Calculated properties

CoNi2Ga4 [I4/mmm] by DFT (r2SCAN) -> Bader partial charge averaged over Co sites -0.30 e, Bader partial charge averaged over Ni sites -0.40 e, Bader partial charge averaged over Ga sites 0.27 e
(1 1 0) MgAgAs-type ErPtSb surface, ErPtSb-terminated, with ErPtSb beneath, from the bulk band edges by hybrid DFT (HSE06) (remark: 4f levels left out) -> CBM depth below vacuum 3.14 eV